DFT results

crystal; space group; functional; result
Pd5ZnAl2; Pbam; r2SCAN; "interband contribution to ε2 at 3 eV 9.6; interband contribution to ε2 at 5 eV 5.7"
Zn2Hf4CN; P-3m1; r2SCAN; "interband contribution to ε2 at 0.5 eV 26; interband contribution to ε2 at 0.75 eV 27; interband contribution to ε2 at 1 eV 28; interband contribution to ε2 at 1.25 eV 24; interband contribution to ε2 at 1.5 eV 18; interband contribution to ε2 at 2 eV 16"